Calculated properties

[PET-OMAD-S (machine-learned potential)] CaZn2As2 (space group P-3m1): 298.15 K entropy = 179.70 J/(mol K)